Simulation summary

| compound | symmetry | case | theory | remark | result |
|---|---|---|---|---|---|
| monoclinic hafnium oxide | P2_1/c, No. 14 | aluminum atom occupying a hafnium lattice site adjacent to a barium atom occupying a hafnium lattice site | HSE06 | the host may rearrange around Al_Hf–Ba_Hf(0) | net magnetic moment of the defect with charge 0 1 μ_B |
| low quartz (silica) | - | carbon atom occupying a silicon lattice site adjacent to a nitrogen atom occupying an oxygen lattice site | HSE06 | C_Si–N_O(+2) has rearranged away from the named sites | net magnetic moment of the defect with charge +2 1 μ_B |
| hexagonal gallium nitride | - | arsenic atom occupying a nitrogen lattice site adjacent to a beryllium atom occupying a gallium lattice site | HSE06 | As_N–Be_Ga can rearrange into a lower defect | net magnetic moment of the defect with charge +2 1 μ_B; net magnetic moment of the defect with charge +1 0 μ_B; net magnetic moment of the defect with charge 0 1 μ_B; net magnetic moment of the defect with charge -1 0 μ_B |
| α-alumina | - | yttrium atom occupying an aluminum lattice site adjacent to the aluminum vacancy | HSE06 | Y_Al–v_Al can rearrange into a lower defect | net magnetic moment of the defect with charge 0 1 μ_B; net magnetic moment of the defect with charge -1 0 μ_B; net magnetic moment of the defect with charge -3 0 μ_B |
| HfZrO4 (HZO) | Pc, No. 7 | native oxygen interstitial, compositionally ordered alloy | HSE06 | the host may rearrange around O_i(+2) | net magnetic moment of the defect with charge +2 0 μ_B |
| anatase titanium dioxide | - | fluorine atom occupying an oxygen lattice site adjacent to a fluorine atom occupying an oxygen lattice site | HSE06 | - | net magnetic moment of the defect with charge +2 0 μ_B |
| 4H-SiC | P63mc | Al on Si's site next to a vacancy of Si | HSE06 | Al_Si–v_Si can rearrange into a lower defect | net magnetic moment of the defect with charge -2 3 μ_B |
| ZB indium phosphide | - | cadmium atom occupying an indium lattice site adjacent to a zinc atom occupying an indium lattice site | HSE06 | - | net magnetic moment of the defect with charge -2 0 μ_B |
| 2H-molybdenum disulfide | P6_3/mmc, No. 194 | selenium atom occupying a sulfur lattice site adjacent to a tungsten atom occupying a molybdenum lattice site | HSE06 | - | net magnetic moment of the defect with charge 0 0 μ_B |